DFT results

W₃FeB₃ in Cmcm, orthorhombic by r²SCAN+SOC → orbital moment of Fe for a-axis magnetisation 0.137 Bohr magnetons, orbital moment μL of Fe for b-axis magnetisation 0.080 Bohr magnetons
CrMoO₄F in P4/nmm, tetragonal by r²SCAN+SOC → Cr orbital magnetic moment (spin quantization axis along [110]) -0.034 Bohr magnetons
Nb₂FePt in P4/mmm, tetragonal by r²SCAN+SOC → orbital moment per Pt atom (M ∥ c) -0.002 Bohr magnetons, orbital moment of Nb for a-axis magnetisation -0.001 Bohr magnetons, orbital moment of Fe for a-axis magnetisation 0.041 Bohr magnetons
HfWCr in Imma, orthorhombic by r²SCAN+SOC → orbital moment per Cr atom (M ∥ c) -0.045 Bohr magnetons, orbital moment of Cr for a-axis magnetisation -0.053 Bohr magnetons
Mn₃Ni₁₂Cu in P4/mmm, tetragonal by r²SCAN+SOC → orbital moment per Cu atom (M ∥ c) 0.008 Bohr magnetons, orbital moment of Cu for a-axis magnetisation 0.002 Bohr magnetons
VSbO₄ in I4₁md, tetragonal by r²SCAN+SOC → orbital moment per V atom (M ∥ c) -0.026 Bohr magnetons, orbital moment of V for a-axis magnetisation -0.030 Bohr magnetons
Ag₂CrV₂S₆ in C2/m, monoclinic by r²SCAN+SOC → μ_orb of V (spins ∥ [1 0 0.15]) -0.022 Bohr magnetons, μ_orb of V (spins ∥ [0.07 0 1]) -0.020 Bohr magnetons
MnCu₃ in Pm3̄m, cubic by r²SCAN+SOC → orbital moment per Cu atom (M ∥ c) 0.006 Bohr magnetons, orbital moment of Cu for a-axis magnetisation 0.007 Bohr magnetons
FeNi in Pmma by r²SCAN+SOC → orbital moment per Ni atom (M ∥ c) 0.043 Bohr magnetons, orbital moment of Ni for a-axis magnetisation 0.042 Bohr magnetons
BaLa₂Ni₉ in R3̄m, rhombohedral by r²SCAN+SOC → orbital moment per La atom (M ∥ c) -0.003 Bohr magnetons, orbital moment of La for a-axis magnetisation -0.003 Bohr magnetons
YZrCo₂Zn in Imm2, orthorhombic by r²SCAN+SOC → orbital moment μL of Co for b-axis magnetisation 0.048 Bohr magnetons, orbital moment per Co atom (M ∥ c) 0.051 Bohr magnetons
LaCo13 in Fm-3c by r²SCAN+SOC → orbital moment of La for a-axis magnetisation -0.010 Bohr magnetons